Simulation summary

Calculations on the F_O defect in Rb₂(OH)Br (P2₁/m) (in the growth that favours it most) with r2SCAN+rVV10 with HSE06 band edges yield a defect formation energy at mid-gap of 1.81 eV.
With r2SCAN with HSE06 band edges, we obtain for N on Ge's site in BeGeN2 (I-42d) (in equilibrium with the phases into which the crystal would decompose) a defect formation energy at mid-gap of 7.57 eV.
With r2SCAN+rVV10 with HSE06 band edges, we obtain for Zr on Sc's site in ScSbSe3 (R3m) (in the growth that favours it most) (remark: further charges may be stable) a defect formation energy at mid-gap of 0.38 eV.
With r2SCAN with HSE06 band edges, we obtain for the B_Ge defect in 4H-Ge (site 4e at 0 0 0.09, in the growth that favours it most) a defect formation energy at mid-gap of 0.64 eV.
With r2SCAN with HSE06 band edges, we obtain for the N_O defect in Li₄SeO₅ (C2/c) (site 4e at 0 0.37 0.25, in the growth that favours it most) a defect formation energy at mid-gap of 4.28 eV.
Calculations on an Er-for-Ag substitution in AgInS$_{2}$ (#166) (defect formation energy minimized over growth conditions) with r2SCAN with HSE06 band edges (remark: further charges may be stable) yield a defect formation energy at mid-gap of -0.13 eV.
With r2SCAN with HSE06 band edges, we obtain for Si on Al's site in AgCuAl2O4 (P-6m2) (in the growth that favours it most) (remark: further charges may be stable) a defect formation energy at mid-gap of 1.75 eV.
Calculations on F on O's site in Li2(OH)I (Pnma) (in the growth that favours it most) with r2SCAN with HSE06 band edges yield a defect formation energy at mid-gap of 3.07 eV.
With r2SCAN with HSE06 band edges, we obtain for H vacancy in KGaH4 (Pnma) (site 8d at 0.08 0.02 0.82, in equilibrium with the phases into which the crystal would decompose) (remark: further charges may be stable) a defect formation energy at mid-gap of 0.43 eV.
Calculations on the N_O defect in Ba₂CaC₆O₆N₆ (R3̄) (in equilibrium with the phases into which the crystal would decompose) with r2SCAN with HSE06 band edges yield a defect formation energy at mid-gap of 1.53 eV.
With r2SCAN with HSE06 band edges, we obtain for the F_S defect in Ag₂GaAlS₄ (I4̄) (in the growth that favours it most) (remark: further charges may be stable) a defect formation energy at mid-gap of 1.74 eV.
With r2SCAN with HSE06 band edges, we obtain for the F_O defect in high-pressure clinoenstatite (MgSiO₃) (site 8f at 0.12 0.27 0.13, in the growth that favours it most) a defect formation energy at mid-gap of 0.64 eV.